Computed values

formula	space group	case	theory	remark	result
SnTi2	#63	point defect Sb_Sn, 1-in-12 replacement	r²SCAN+D3(BJ)-ATM	-	DOS within ~0.4 eV of EF 1.012 states/eV per atom
IrLa2Pd	#38	-	r2SCAN meta-GGA	-	cell volume per atom 24.6 Å^3/atom
CsF6KNb	#163	-	HSE06 hybrid DFT	-	calculated VBM–CBM gap 2.44 eV
KMgP3O9	R3	-	r2SCAN meta-GGA	-	nearest-neighbour P–O distance 1.48 angstrom; nearest-neighbour Mg–O distance 2.06 angstrom; nearest-neighbour K–O distance 2.80 angstrom
BiLuO6Sr2	#12	ε_biax = +1.6% in the (010) plane	HSE06 hybrid DFT	-	calculated VBM–CBM gap 3.48 eV
BrHHfS	#160	-	r²SCAN+rVV10	-	hull distance 0.0 meV atom⁻¹; cohesive energy 4.76 eV atom⁻¹; crystal density 6.84 g/cm^3; spin-orbit-corrected formation energy per atom -1.359 eV atom⁻¹
MnFeSi2	P4/mmm	-	r2SCAN meta-GGA	-	abs. cross section per particle volume (small sphere in water, 400–700 nm) 12 μm²/μm³; abs. cross section per particle volume (small sphere in water, 700–1350 nm) 9.0 μm²/μm³
C4Fe5Y2	#69	-	r2SCAN meta-GGA	-	cell volume per atom 11.0 Å^3/atom
Mn2N6Sr5	#15	-	r²SCAN+DMFT at 600 K with a fixed double counting	-	relative DMFT spectral weight of the magnetic ions at the poorer gap edge (taken as 0 for no gap or a gap set by a wide band) 0.00 %
SrIr4Si3	P4/mmm	-	r2SCAN meta-GGA	-	imaginary dielectric function ε2 (interband only) at 3 eV 11; imaginary dielectric function ε2 (interband only) at 5 eV 7.8
Li3Se6UY2	#12	-	r2SCAN meta-GGA	-	Y 4d orbital occupancy per atom 1.8; U 6d orbital occupancy per atom 2.0; U 5f orbital occupancy per atom 3.2; occupied U 5f band centre relative to the VBM -0.20 eV; Se 4p orbital occupancy per atom 4.8; occupied Se 4p band centre relative to the VBM -3.53 eV
CuS3Sb	#14	-	r²SCAN+rVV10	-	formation enthalpy -0.13 eV atom⁻¹
Hf2S2Se8Sn3	#156	-	GLLB-SC	-	calculated minimum direct band gap 1.620 eV
barium triselenide (BaSe3)	#113	point defect P_Se, direct coordinates 0 0.5 0.17, Wyckoff symbol 2c	r²SCAN+rVV10 with HSE06 band edges	-	number of unpaired electrons (q = +1) 0.00; number of unpaired electrons (q = 0) 1; number of unpaired electrons (q = -1) 0.00
Na2Ta5N8	P2/c	(201) surface	r2SCAN meta-GGA	-	WF 1.98 eV
Al3Ca3P	#11	-	r2SCAN meta-GGA	-	imaginary dielectric function ε2 (interband only) at 3 eV 12; imaginary dielectric function ε2 (interband only) at 5 eV 5.2
ordered Mg0.5Zn0.5Se	#166	-	DFT-LDA	-	G_VRH 46.98 GPa; isotropic Young's modulus in the Voigt–Reuss–Hill (VRH) scheme 117.4 GPa; elastic tensor component C11 139.2 GPa; elastic tensor component C12 49.17 GPa; elastic tensor component C13 46.69 GPa
AsSbSnZn	#160	-	r²SCAN+rVV10	may be too low, without LO-TO splitting	highest lattice vibrational frequency 240 cm-1
CsKMg2As2	P4mm	on the lattice of CsKMg2P2	HSE06 hybrid DFT	-	calculated minimum direct band gap 2.045 eV
CuMgO4V	#63	p-type transport	r²SCAN + SOC	The undoped crystal's own electrons and holes change the coefficient by 10 μV/K or more up to 10¹⁸ per cm³ at 900 K, and the second set's often at heavier doping and lower temperature too. Those values hang on the gap, and on giving electrons and holes the same relaxation time. r2SCAN usually makes a gap too narrow. HSE06 gives these bands a gap of 2.62 eV	peak thermoelectric power factor per relaxation time at 300 K 31 ×10¹⁰ W/(m K² s); peak thermoelectric power factor per relaxation time at 600 K 42 ×10¹⁰ W/(m K² s); peak thermoelectric power factor per relaxation time at 900 K 43 ×10¹⁰ W/(m K² s)
MnSc2S4	Fd-3m	(310) surface	RPBE	-	RPBE Ead(H2O) -0.87 eV
CuFeNb4	#125	1/1 superlattice	SevenNet-l3i5 (machine-learned potential)	-	bulk modulus B 174 GPa
FLaO3Se	#11	p-type transport	HSE06 + SOC	-	peak thermoelectric power factor per relaxation time at 300 K 10 ×10¹⁰ W/(m K² s); peak thermoelectric power factor per relaxation time at 600 K 23 ×10¹⁰ W/(m K² s); peak thermoelectric power factor per relaxation time at 900 K 32 ×10¹⁰ W/(m K² s)
Y6MoO12	R-3	interstitial Mo	r²SCAN with HSE06 band edges	further charges may be stable	FWHM at 300 K of the luminescence from electron capture by a centre of charge +6 0.65 eV
BaTcO3	Pm-3m	-	r2SCAN meta-GGA	-	crystal density 7.17 g/cm^3; cohesive energy 5.76 eV atom⁻¹
Ge2InPr2	#127	-	r2SCAN meta-GGA	4f levels left out	calculated VBM–CBM gap 0.00 eV
Al3Fe3Mn2	#71	-	r2SCAN meta-GGA	-	bulk modulus B 118 GPa
AgBi9Li26	#189	-	HSE06 hybrid DFT	-	calculated VBM–CBM gap 0.76 eV
BaSr2Te3	P-3m1	-	r²SCAN+rVV10	-	CBM effective mass 0.37 m_e
PtO2(O2)	C2/m	-	r²SCAN+rVV10	-	cell volume per atom 13.1 Å^3/atom
GaN2Ti4	#63	-	r2SCAN meta-GGA	-	bulk modulus B 195 GPa
CaSe3Sr2	#164	electron carriers	HSE06 + SOC	-	peak thermoelectric power factor per relaxation time at 300 K 10 ×10¹⁰ W/(m K² s); peak thermoelectric power factor per relaxation time at 600 K 28 ×10¹⁰ W/(m K² s); peak thermoelectric power factor per relaxation time at 900 K 51 ×10¹⁰ W/(m K² s)